DFT results

We ran DFT-r2SCAN on Cu3Mg2Ca2 (C2/m, #12) and found that its volume of the conventional unit cell (28 atoms) is 611.2 Å³.
When Nb2CoO6 (P42/mnm, #136) is calculated with r2SCAN+U, the volume of the conventional unit cell is 206.5 Å³, the number of atoms in the cell is 18 and the volume per atom is 11.47 Å³.
We ran SCAN on CaBaAs2 (P-6m2, #187) and found that its volume of the conventional unit cell is 125.7 Å³ and its number of atoms in the cell is 4.
We ran r2SCAN+U+rVV10 on WCs2Cl2F4 (C2/m, #12) and found that its volume of the conventional unit cell (18 atoms) is 415.1 Å³ and its volume per atom is 23.06 Å³.
When NiLiBr4 (I-4, #82) is calculated with DFT-PBEsol, the volume of the conventional unit cell is 343.0 Å³ and the number of formula units Z is 2.
When WNbSe4 (Pmmn, #59) is calculated with rev-vdW-DF2, the volume of the conventional unit cell (12 atoms) is 254.5 Å³.
We ran r2SCAN+U on Mn5Fe4O12 (P-1) and found that its volume of the conventional unit cell is 468.3 Å³ and its number of atoms in the cell is 42.
When Na2BrI (R-3m, #166) is calculated with BEEF-vdW, the volume of the conventional unit cell (hexagonal axes) is 372.2 Å³, the number of formula units Z is 3 and the volume per atom is 31.02 Å³.
When NdKTe2 (R-3m, #166) is calculated with r2SCAN+rVV10, the volume of the conventional unit cell (hexagonal axes) is 442.7 Å³, the number of atoms in the cell is 12 and the volume per atom is 36.89 Å³.
When MgB50C2 (P222) is calculated with DFT-r2SCAN, the volume of the conventional unit cell (Z = 1) is 390.6 Å³.
When InB4As2P3 (R3m) is calculated with r2SCAN+SOC, the volume of the conventional unit cell (hexagonal axes, Z = 3) is 448.6 Å³.
We ran optB88-vdW on GaInSeTe (R3m, #160) and found that its volume of the conventional unit cell (hexagonal axes) is 373.0 Å³ and its number of atoms in the cell is 12.
We ran DFT-PBEsol on GaPd2Mg2 (Immm, #71) and found that its volume of the conventional unit cell (10 atoms) is 171.6 Å³.
We ran PET-OMat-S (machine-learned potential) on tetragonal CdCu2GeSe4 and found that its volume of the conventional unit cell (16 atoms) is 382.0 Å³.
We ran DFT-r2SCAN on Ga2HgPt6Mg3 (I4/mmm, #139) and found that its volume of the conventional unit cell is 742.6 Å³ and its number of formula units Z is 4.
When LaC9 (P-3m1, #164) is calculated with r2SCAN+D4, the volume of the conventional unit cell (20 atoms) is 208.4 Å³.
We ran DFT-r2SCAN on MoV7Sr32N32 (P1, #1) and found that its volume of the conventional unit cell (Z = 1) is 1350 Å³ and its volume per atom is 18.75 Å³.
When Au5Sn (R32) is calculated with DFT-r2SCAN, the volume of the conventional unit cell (hexagonal axes) is 331.4 Å³, the number of atoms in the cell is 18 and the volume per atom is 18.41 Å³.
When SrBaSeTe (R3m, #160) is calculated with DFT-HSE06, the volume of the conventional unit cell (hexagonal axes, 12 atoms) is 443.2 Å³.
When AgK2Rb3Sb2 (R-3m, #166) is calculated with DFT-r2SCAN, the volume of the conventional unit cell (hexagonal axes, Z = 3) is 943.8 Å³.
When Li4Ni3MnP4O16 (Pm, #6) is calculated with r2SCAN+U, the volume of the conventional unit cell (28 atoms) is 281.4 Å³ and the volume per atom is 10.05 Å³.
When TiPd2In (P4/mmm) is calculated with DFT-r2SCAN, the volume of the conventional unit cell is 66.79 Å³, the number of formula units Z is 1 and the volume per atom is 16.70 Å³.
We ran vdW-DF-C09 on TaLi2SbO6 (R3, #146) and found that its volume of the conventional unit cell (hexagonal axes) is 318.1 Å³ and its number of atoms in the cell is 30.
We ran DFT-r2SCAN on Pd4AuB (C2/c) and found that its volume of the conventional unit cell (Z = 4) is 342.5 Å³ and its volume per atom is 14.27 Å³.